Computed values

SrSn2Se3 (Immm) | PET-OMAD-S (machine-learned potential) | conventional cell volume: 333.2 Å³ | number of formula units Z: 2
tetragonal Cs4RbF3Br2 (P4/mmm, No. 123) | GGA-PBEsol | conventional cell volume (10 atoms): 281.3 Å³
orthorhombic Al2ZrGe (Pmm2, No. 25) | GGA-PBE | conventional cell volume: 72.71 Å³ | number of atoms in the cell: 4
orthorhombic In4As3Sb (Amm2, No. 38) | PET-MAD-S 1.6+D3(BJ) (machine-learned potential) | conventional cell volume: 472.2 Å³ | number of formula units Z: 2